Calculated properties

HSE06 fit to orders predicts that monoclinic ordered Cr₂Se₀.₅S₂.₅ (C2, No. 5) (transition: Curie) has a mean-field Curie temperature by the fit to orders in HSE06 of 345 K, a Curie-Weiss temperature by the fit to orders in HSE06 of 344 K, a magnon bandwidth by the fit to orders in HSE06 of 98 meV and a spin-wave stiffness by the fit to orders in HSE06 of 160 meV Å².